Calculations on Fe4CoSiB2 [I4/mcm] with r2SCAN+DMFT at 600 K with a fixed double counting, paramagnetic, with an assumed rate for phonons yield a ρ(T = 600 K) calculated within DMFT of 126 μΩ·cm.